Calculated properties

r²SCAN run on Co3Yb (R-3m) finished: closest Co–Co contact distance = 2.37 Å, Yb–Co nearest-neighbor distance = 2.90 Å
r²SCAN run on RhSO4F (P-1) finished: S–O nearest-neighbor distance = 1.48 Å, Rh–F nearest-neighbor distance = 1.98 Å
r²SCAN+rVV10 run on Ba8As2P3 (Cmmm) finished: Ba–P nearest-neighbor distance = 3.18 Å, Ba–As nearest-neighbor distance = 3.26 Å
r²SCAN run on YAsP4 (P21/m) finished: closest P–P contact distance = 2.16 Å, As–P nearest-neighbor distance = 2.32 Å, Y–P nearest-neighbor distance = 2.95 Å
r²SCAN run on Al8Zn3La3 (Immm) finished: Zn–Al nearest-neighbor distance = 2.57 Å, closest Al–Al contact distance = 2.70 Å, La–Zn nearest-neighbor distance = 3.22 Å, La–Al nearest-neighbor distance = 3.24 Å
r²SCAN run on Au2AgBa2 (Immm) finished: Ag–Au nearest-neighbor distance = 3.00 Å, Ba–Au nearest-neighbor distance = 3.34 Å
r²SCAN run on NaEuTlSn (F-43m) finished: Eu–Sn nearest-neighbor distance = 3.34 Å, Eu–Tl nearest-neighbor distance = 3.34 Å, Na–Tl nearest-neighbor distance = 3.34 Å
r²SCAN run on Y2Pd9Sb (P4/mmm) finished: closest Pd–Pd contact distance = 2.81 Å, Pd–Sb nearest-neighbor distance = 2.81 Å, Y–Pd nearest-neighbor distance = 2.87 Å
r²SCAN run on Sm3Tb(PO4)4 (Cm) finished: P–O nearest-neighbor distance = 1.54 Å, Tb–O nearest-neighbor distance = 2.34 Å, Sm–O nearest-neighbor distance = 2.36 Å
r²SCAN run on Cr2CuS4 (Pnma) finished: Cu–S nearest-neighbor distance = 2.18 Å, Cr–S nearest-neighbor distance = 2.34 Å
r²SCAN+rVV10 run on Bi3Se4Br (C2/m) finished: Bi–Se nearest-neighbor distance = 2.72 Å, Bi–Br nearest-neighbor distance = 3.27 Å
r²SCAN run on perovskite-type Rh3EuB finished: Rh–B nearest-neighbor distance = 2.11 Å, Eu–Rh nearest-neighbor distance = 2.98 Å
r²SCAN run on Mn5S8 (F-43m) finished: Mn–S nearest-neighbor distance = 2.34 Å
r²SCAN run on Al5Zn2Ag5 (C2/m) finished: Zn–Al nearest-neighbor distance = 2.74 Å, Ag–Al nearest-neighbor distance = 2.76 Å
r²SCAN run on PdRhMg3 (Cmcm) finished: Mg–Rh nearest-neighbor distance = 2.64 Å, Mg–Pd nearest-neighbor distance = 2.66 Å
r²SCAN run on Rh2La2Ge (C2/c) finished: Rh–Ge nearest-neighbor distance = 2.59 Å, La–Rh nearest-neighbor distance = 2.89 Å
r²SCAN run on Ga3K (I-4m2) finished: closest Ga–Ga contact distance = 2.42 Å, K–Ga nearest-neighbor distance = 3.51 Å, closest K–K contact distance = 3.63 Å
r²SCAN run on AlFeMnMo (F-43m) finished: Mn–Al nearest-neighbor distance = 2.59 Å, Mo–Fe nearest-neighbor distance = 2.59 Å, Mo–Mn nearest-neighbor distance = 2.59 Å
r²SCAN+U run on RbCr(C2O4)2·2H2O (C2/m) finished: H–O nearest-neighbor distance = 0.99 Å, C–O nearest-neighbor distance = 1.22 Å, Cr–O nearest-neighbor distance = 1.97 Å, Rb–O nearest-neighbor distance = 3.00 Å
r²SCAN+rVV10 run on C28H28N2O8 (P-1) finished: C–H nearest-neighbor distance = 1.08 Å, C–O nearest-neighbor distance = 1.21 Å, C–N nearest-neighbor distance = 1.33 Å, closest C–C contact distance = 1.39 Å
r²SCAN run on Y6CrO12 (R-3) finished: Cr–O nearest-neighbor distance = 1.86 Å, Y–O nearest-neighbor distance = 2.17 Å
r²SCAN run on Pd2Zn4GaAl (P-6m2) finished: Pd–Al nearest-neighbor distance = 2.45 Å, Pd–Ga nearest-neighbor distance = 2.45 Å, Pd–Zn nearest-neighbor distance = 2.58 Å
r²SCAN run on BaBi2O6 (P-31m) finished: Bi–O nearest-neighbor distance = 2.11 Å, Ba–O nearest-neighbor distance = 2.73 Å
r²SCAN run on GdSb2O4Cl (P4/mmm) finished: Sb–O nearest-neighbor distance = 2.16 Å, Gd–O nearest-neighbor distance = 2.38 Å, Sb–Cl nearest-neighbor distance = 3.32 Å